First-principles data

Tl2ZrW3O12 [R-3m] | r2SCAN | principal component of the electric field gradient at the tungsten site -21.0 ×10²¹ V/m² | ηQ(W) 0.64